Calculated properties

crystal & symmetry & system & functional & remark & result \\
\hline
Nb$_4$AgGaC$_2$ & P$\bar{6}$m2 & - & DFT-r2SCAN & - & Ga 4p orbital occupancy per atom 2.1; gallium 4p band centre (filled states only, Fermi level at zero) -2.99 eV; C 2p orbital occupancy per atom 3.1; carbon 2p band centre (filled states only, Fermi level at zero) -4.75 eV \\
Ca$_2$SnI$_3$ & P$\bar{3}$m1 & - & r2SCAN+rVV10 & - & computed E$_{gap}$ 0.92 eV \\
Ti$_2$CrCoIr$_2$Ga$_2$ & P$\bar{4}$m2 & - & r2SCAN with spin–orbit coupling & - & magnetocrystalline anisotropy coefficient -2.08 MJ/m³; MCA energy -0.72 meV per magnetic atom; spin magnetisation 0.10 T \\
Cu2MoO4 & Fddd & - & r2SCAN+U & - & average volume per atom 16.2 Å3/atom \\
Sc$_3$Pd$_2$PtIn$_3$ & P$\bar{6}$2m & - & DFT-r2SCAN & - & E$_f$ -0.86 eV atom⁻¹ \\
TiSnS2Se2 & P-3m1 & on the lattice of TiPtS2Se2 & r2SCAN+D3(BJ) & - & average nearest-neighbor distance ⟨d$_{NN}$⟩ 2.538 Å; average of the 6 shortest interatomic distances from the Sn site 2.631 Å \\
hexagonal La(0001)/LiCl(100) Schottky contact & - & - & r2SCAN+rVV10 with HSE06 band edges & this method failed a lab check: a barrier's change between two metals on one substrate & electron barrier height 1.70 eV; hole barrier height 6.19 eV \\
Sc3In2Al3N8 & P2/m & neutral N interstitial, 32-atom cell & DD-r2SCANH & - & computed energy of the lowest unoccupied state relative to the highest occupied state 1.236 eV; net spin magnetisation per cell 1 μ_B; maximum atom-resolved spin moment 0.248 μ_B \\
AgMg2AlSe4 & I-42m & - & r2SCAN+rVV10 shifted to the HSE06 gap & - & threshold energy for direct absorption of 1 per micrometer 3.08 eV; computed absorption onset energy minus bandgap 0.17 eV; threshold energy for direct absorption of 10 per micrometer 4.16 eV; α at 589 nm (direct transitions only) 0.00 per μm; theoretical maximum power conversion efficiency of a 0.5 μm thick solar cell from direct absorption 4.0 % \\
Cu3Au4Zn2 & C2/m & - & DFT-r2SCAN & - & avg. Im ε$_{inter}$ for λ from 800 to 2500 nm 35 \\
monolayer Bi$_2$Se$_3$ on a W(111) electrode & - & - & r2SCAN+rVV10 & the sheet didn't stay whole & unrelaxed work of separation W$_{sep}$ 4.62 J/m2; interfacial separation d$_{int}$ 1.69 Å; contact work function 4.27 eV; ΔE$_{vac}$ on adding the sheet 0.767 eV \\
CoPtNi3 & R3m & - & MVS & - & magnetic moment 0.89 μB per atom \\
Tl2Au2P2Se6 & C2/m & holes & HSE06 with spin–orbit coupling & - & Seebeck coefficient at 300 K and a carrier concentration of 1e+18 cm⁻³ 542 uV/K; Seebeck coefficient at 300 K and a carrier concentration of 1e+19 cm⁻³ 348 uV/K; Seebeck coefficient at 300 K and a carrier concentration of 1e+20 cm⁻³ 179 uV/K; Seebeck coefficient at 300 K and a carrier concentration of 1e+21 cm⁻³ 44 uV/K \\
ordered Mg$_{0.2}$Cd$_{0.8}$S & I$\bar{4}$ & sulfur-site fluorine (FS), site 8g at 0.1 0.81 0.76, in the growth that favours it most & r2SCAN+rVV10 with HSE06 band edges & further charges may be stable & formation energy in the +1 charge state with the Fermi level at the valence band maximum 0.02 eV; formation energy in the -1 charge state with the Fermi level at the valence band maximum 4.33 eV \\
Ba$_2$Al$_2$O$_5$ & P4/mmm & on the lattice of Ba2Sc2O5 & DFT-r2SCAN & - & CBM effective mass 0.35 m0 \\
LaIr$_3$Si$_2$ & Imma & - & DFT-r2SCAN & - & V$_{zz}$ at the La nucleus 15.2 ×10²¹ V/m²; (V$_{xx}$ − V$_{yy}$)/V$_{zz}$ at the La site 0.13; La quadrupolar coupling constant C$_Q$ (absolute value) 75.5 MHz; La NQR frequency ν$_{NQR}$ (highest line) 16.2 MHz; V$_{zz}$ at the Si nucleus -2.77 ×10²¹ V/m²; (V$_{xx}$ − V$_{yy}$)/V$_{zz}$ at the Si site 0.87 \\
Cd$_{10}$P$_2$O$_4$S$_9$F$_4$ & P1 & - & r2SCAN+rVV10 & - & average volume per atom 20.3 Å3/atom \\
MgAg$_2$ & I4/mmm & - & DFT-r2SCAN & - & ρ 7.52 g/cm3 \\
ZnMnIn2F6 & Fm-3m & - & r2SCAN+U & - & bulk modulus 79 GPa \\
C14H28CoNa2O20 & P-1 & - & DFT-HSE06 & - & computed E$_{gap}$ 3.67 eV \\
SrEu(CN2)Br2 & Cm & - & DFT-r2SCAN & - & local magnetic moment on Eu 6.80 μ_B \\
MgPd$_3$Zn$_3$ & R$\bar{3}$m & - & DFT-r2SCAN & - & average atomic basin volume of magnesium from Bader analysis 5.9 Å3; average atomic basin volume of palladium from Bader analysis 20.6 Å3; average atomic basin volume of zinc from Bader analysis 14.3 Å3 \\
ordered Ga$_{0.75}$Al$_{0.25}$P$_{0.375}$As$_{0.625}$ & Pm & neutral arsenic-on-aluminum antisite (AsAl) (site 2 of 2), 32-atom cell & DFT-PBEsol & - & computed energy of the lowest unoccupied state relative to the highest occupied state 0.000 eV \\
TiFeCo$_2$ & Fm$\bar{3}$m & - & DFT-r2SCAN & - & E$_f$ -0.31 eV atom⁻¹ \\